RbOH·2H₂O [P4mm, no. 99] was studied in r²SCAN+rVV10, harmonic, where its ratio of the lowest phonon gap's upper edge to its lower (1 if there is no gap) by r2SCAN equals 1.17, its zero-point energy by r2SCAN equals 194.9 meV per atom, its vibrational entropy at 298 K by r2SCAN equals 148.5 J/(mol K) and its harmonic heat capacity at 298 K by r2SCAN equals 116.1 J/(mol K). antiperovskite SnLa₃C was studied in r²SCAN, harmonic, where its ratio of the lowest phonon gap's upper edge to its lower (1 if there is no gap) by r2SCAN equals 1.13, its zero-point energy by r2SCAN equals 23.5 meV per atom and its vibrational entropy at 298 K by r2SCAN equals 216.5 J/(mol K). Within r²SCAN, harmonic, C15 yttrium dialuminide (YAl2) is found to have a ratio of the lowest phonon gap's upper edge to its lower (1 if there is no gap) by r2SCAN of 1.07, a zero-point energy by r2SCAN of 38.9 meV per atom and a vibrational entropy at 298 K by r2SCAN of 82.2 J/(mol K). Within r²SCAN, harmonic, marcasite-type OsP2 [Pnnm] is found to have a ratio of the lowest phonon gap's upper edge to its lower (1 if there is no gap) by r2SCAN of 1.04, a zero-point energy by r2SCAN of 56.6 meV per atom and a vibrational entropy at 298 K by r2SCAN of 60.9 J/(mol K). Experimentally, OsP2 (Pnnm) has a standard entropy of 20 cal/(mol K) (298 K). Within r²SCAN, harmonic, IrLu₂H₂ [I4/mmm, no. 139] is found to have a ratio of the lowest phonon gap's upper edge to its lower (1 if there is no gap) by r2SCAN of 5.82, a zero-point energy by r2SCAN of 95.3 meV per atom and a vibrational entropy at 298 K by r2SCAN of 125.0 J/(mol K). Within r²SCAN, harmonic, Be₂Pd₃Sr [P6/mmm, no. 191] (at: L) is found to have a ratio of the lowest phonon gap's upper edge to its lower (1 if there is no gap) by r2SCAN of 1.42, a zero-point energy by r2SCAN of 39.3 meV per atom, a vibrational entropy at 298 K by r2SCAN of 188.4 J/(mol K) and a lowest phonon at L (negative if imaginary) by r2SCAN of 38 cm⁻¹. Within r²SCAN, harmonic, MgKN [P4/nmm, no. 129] (element: K) is found to have a ratio of the lowest phonon gap's upper edge to its lower (1 if there is no gap) by r2SCAN of 1, a zero-point energy by r2SCAN of 52.2 meV per atom, a vibrational entropy at 298 K by r2SCAN of 72.0 J/(mol K), a harmonic heat capacity at 298 K by r2SCAN of 62.7 J/(mol K), a mean frequency of K's vibrations by r2SCAN of 127 cm⁻¹ and a root-mean-square displacement of K along one axis at 298 K by r2SCAN of 0.140 Å. Within harmonic phonons (r²SCAN, with PBE+U's Born charges), NiF3 [R-3] is found to have a ratio of the lowest phonon gap's upper edge to its lower (1 if there is no gap) by r2SCAN of 1.09, a zero-point energy by r2SCAN of 61.9 meV per atom, a vibrational entropy at 298 K by r2SCAN of 77.2 J/(mol K) and a harmonic heat capacity at 298 K by r2SCAN of 79.2 J/(mol K). Within r²SCAN+rVV10, harmonic, Li₃AsF₆ [C2/m, no. 12] is found to have a ratio of the lowest phonon gap's upper edge to its lower (1 if there is no gap) by r2SCAN of 1, a zero-point energy by r2SCAN of 58.1 meV per atom and a vibrational entropy at 298 K by r2SCAN of 226 J/(mol K). Within r²SCAN, harmonic, ordered BaHf₀.₅Ti₀.₅O₃ [Fm-3m, no. 225] is found to have a ratio of the lowest phonon gap's upper edge to its lower (1 if there is no gap) by r2SCAN of 1.34, a zero-point energy by r2SCAN of 55.1 meV per atom and a vibrational entropy at 298 K by r2SCAN of 116.5 J/(mol K). Within r²SCAN, harmonic, GaReGe [I4mm, no. 107] is found to have a ratio of the lowest phonon gap's upper edge to its lower (1 if there is no gap) by r2SCAN of 1, a top of the phonon spectrum by r2SCAN of 285 cm⁻¹, a lowest optical phonon at Γ (negative if imaginary) by r2SCAN of 162 cm⁻¹, a harmonic heat capacity at 298 K by r2SCAN of 70.2 J/(mol K), a mean frequency of Ge's vibrations by r2SCAN of 199 cm⁻¹ and a root-mean-square displacement of Ge along one axis at 298 K by r2SCAN of 0.06 Å. Tl₄OHCl₃ [P1, no. 1] was studied in r²SCAN, harmonic, where its ratio of the lowest phonon gap's upper edge to its lower (1 if there is no gap) by r2SCAN equals 1.22, its zero-point energy by r2SCAN equals 48.3 meV per atom and its vibrational entropy at 298 K by r2SCAN equals 445.5 J/(mol K). strontium disilicide (SrSi₂) [P-3m1, no. 164] was studied in r²SCAN, harmonic, where its ratio of the lowest phonon gap's upper edge to its lower (1 if there is no gap) by r2SCAN equals 1.22, its zero-point energy by r2SCAN equals 40.4 meV per atom and its vibrational entropy at 298 K by r2SCAN equals 86.7 J/(mol K). CuLuSi [P-6m2, no. 187] (at: A) was studied in r²SCAN, harmonic, where its ratio of the lowest phonon gap's upper edge to its lower (1 if there is no gap) by r2SCAN equals 1.55, its zero-point energy by r2SCAN equals 33.2 meV per atom, its vibrational entropy at 298 K by r2SCAN equals 101.1 J/(mol K), its harmonic heat capacity at 298 K by r2SCAN equals 69.3 J/(mol K) and its lowest phonon at A (negative if imaginary) by r2SCAN equals 54 cm⁻¹. marcasite-type osmium ditelluride (OsTe2) (element: Te) was studied in r²SCAN+rVV10, harmonic, where its ratio of the lowest phonon gap's upper edge to its lower (1 if there is no gap) by r2SCAN equals 1, its zero-point energy by r2SCAN equals 29.8 meV per atom, its vibrational entropy at 298 K by r2SCAN equals 99.9 J/(mol K), its mean frequency of Te's vibrations by r2SCAN equals 164 cm⁻¹, its mean force constant of Te by r2SCAN equals 218 N/m and its root-mean-square displacement of Te along one axis at 0 K by r2SCAN equals 0.03 Å. Within r²SCAN, harmonic, PbLi₂GeS₄ [P4₁22, no. 91] is found to have a ratio of the lowest phonon gap's upper edge to its lower (1 if there is no gap) by r2SCAN of 1, a zero-point energy by r2SCAN of 33.7 meV per atom and a vibrational entropy at 298 K by r2SCAN of 264.8 J/(mol K). LiTlO2 [I41/amd] (element: Li) was studied in r²SCAN, harmonic, where its ratio of the lowest phonon gap's upper edge to its lower (1 if there is no gap) by r2SCAN equals 1, its zero-point energy by r2SCAN equals 44.1 meV per atom, its vibrational entropy at 298 K by r2SCAN equals 117.2 J/(mol K), its mean frequency of Li's vibrations by r2SCAN equals 225 cm⁻¹ and its mean force constant of Li by r2SCAN equals 25 N/m. Within r²SCAN, harmonic, IrMgGe [Pnma, no. 62] (element: Ge) is found to have a ratio of the lowest phonon gap's upper edge to its lower (1 if there is no gap) by r2SCAN of 1, a zero-point energy by r2SCAN of 32.9 meV per atom, a vibrational entropy at 298 K by r2SCAN of 98.1 J/(mol K), a mean frequency of Ge's vibrations by r2SCAN of 200 cm⁻¹, a mean force constant of Ge by r2SCAN of 193 N/m and a root-mean-square displacement of Ge along one axis at 0 K by r2SCAN of 0.0385 Å. Within r²SCAN, harmonic, SrLiSb [P6₃/mmc, no. 194] (element: Sr) is found to have a ratio of the lowest phonon gap's upper edge to its lower (1 if there is no gap) by r2SCAN of 1.29, a zero-point energy by r2SCAN of 30.7 meV per atom, a vibrational entropy at 298 K by r2SCAN of 111.6 J/(mol K), a harmonic heat capacity at 298 K by r2SCAN of 69.6 J/(mol K) and a mean frequency of Sr's vibrations by r2SCAN of 97 cm⁻¹. beta-B2O3 [Cmc21] was studied in r²SCAN, harmonic, where its ratio of the lowest phonon gap's upper edge to its lower (1 if there is no gap) by r2SCAN equals 1, its zero-point energy by r2SCAN equals 135.0 meV per atom and its vibrational entropy at 298 K by r2SCAN equals 33.5 J/(mol K). As measured, B2O3 (α (hexagonal), P3121) has a standard entropy of 53.97 J/(mol K) (single crystal). NbNiB2 [Pnma] (element: Ni) was studied in r²SCAN, harmonic, where its ratio of the lowest phonon gap's upper edge to its lower (1 if there is no gap) by r2SCAN equals 1.34, its zero-point energy by r2SCAN equals 75.2 meV per atom, its vibrational entropy at 298 K by r2SCAN equals 64.0 J/(mol K), its mean frequency of Ni's vibrations by r2SCAN equals 244 cm⁻¹, its mean force constant of Ni by r2SCAN equals 232 N/m and its root-mean-square displacement of Ni along one axis at 0 K by r2SCAN equals 0.0361 Å. Within r²SCAN, harmonic, PdLaSb [F-43m, no. 216] (element: Pd) is found to have a ratio of the lowest phonon gap's upper edge to its lower (1 if there is no gap) by r2SCAN of 1, a zero-point energy by r2SCAN of 19.3 meV per atom, a vibrational entropy at 298 K by r2SCAN of 132.0 J/(mol K), a mean frequency of Pd's vibrations by r2SCAN of 82 cm⁻¹, a mean force constant of Pd by r2SCAN of 47 N/m and a root-mean-square displacement of Pd along one axis at 0 K by r2SCAN of 0.0462 Å. Li2PtH2 [Immm] was studied in r²SCAN, harmonic, where its ratio of the lowest phonon gap's upper edge to its lower (1 if there is no gap) by r2SCAN equals 2.56, its zero-point energy by r2SCAN equals 106.7 meV per atom and its vibrational entropy at 298 K by r2SCAN equals 88.0 J/(mol K). ordered Cs₀.₈Rb₀.₂Br [R-3m, no. 166] was studied in r²SCAN, harmonic, where its ratio of the lowest phonon gap's upper edge to its lower (1 if there is no gap) by r2SCAN equals 1, its zero-point energy by r2SCAN equals 11.4 meV per atom and its vibrational entropy at 298 K by r2SCAN equals 113.4 J/(mol K). metatitanic acid (TiO(OH)₂) [Cm, no. 8] was studied in r²SCAN+rVV10, harmonic, where its ratio of the lowest phonon gap's upper edge to its lower (1 if there is no gap) by r2SCAN equals 1.07, its zero-point energy by r2SCAN equals 149.1 meV per atom and its vibrational entropy at 298 K by r2SCAN equals 77.4 J/(mol K). Within r²SCAN, harmonic, LiBa2OsO6 [Fm-3m] is found to have a ratio of the lowest phonon gap's upper edge to its lower (1 if there is no gap) by r2SCAN of 1.06, a zero-point energy by r2SCAN of 55.7 meV per atom, a vibrational entropy at 298 K by r2SCAN of 243 J/(mol K) and a harmonic heat capacity at 298 K by r2SCAN of 203 J/(mol K). Within r²SCAN, harmonic, Ni₂ZnNaO₄ [C2/m, no. 12] is found to have a ratio of the lowest phonon gap's upper edge to its lower (1 if there is no gap) by r2SCAN of 1, a zero-point energy by r2SCAN of 60.8 meV per atom and a vibrational entropy at 298 K by r2SCAN of 152.8 J/(mol K). La₂BaO₄ [P6₃/mmc, no. 194] was studied in r²SCAN, harmonic, where its ratio of the lowest phonon gap's upper edge to its lower (1 if there is no gap) by r2SCAN equals 1, its zero-point energy by r2SCAN equals 42.8 meV per atom and its vibrational entropy at 298 K by r2SCAN equals 201.6 J/(mol K). Within r²SCAN, harmonic, ordered ScHf₀.₅Zr₀.₅N₂ [P4/mmm, no. 123] is found to have a ratio of the lowest phonon gap's upper edge to its lower (1 if there is no gap) by r2SCAN of 1.11, a zero-point energy by r2SCAN of 67.1 meV per atom, a vibrational entropy at 298 K by r2SCAN of 68.8 J/(mol K) and a harmonic heat capacity at 298 K by r2SCAN of 76.4 J/(mol K). Na3Zn2SbO6 [C2/m] was studied in r²SCAN, harmonic, where its ratio of the lowest phonon gap's upper edge to its lower (1 if there is no gap) by r2SCAN equals 1, its zero-point energy by r2SCAN equals 58.5 meV per atom and its vibrational entropy at 298 K by r2SCAN equals 247 J/(mol K). ScVGeH [I4/mmm] was studied in r²SCAN, harmonic, where its ratio of the lowest phonon gap's upper edge to its lower (1 if there is no gap) by r2SCAN equals 2.98, its zero-point energy by r2SCAN equals 75.9 meV per atom and its vibrational entropy at 298 K by r2SCAN equals 80.4 J/(mol K). Within r²SCAN, harmonic, NaCl-type scandium monoselenide (ScSe) is found to have a ratio of the lowest phonon gap's upper edge to its lower (1 if there is no gap) by r2SCAN of 1, a zero-point energy by r2SCAN of 28.6 meV per atom and a vibrational entropy at 298 K by r2SCAN of 70.8 J/(mol K).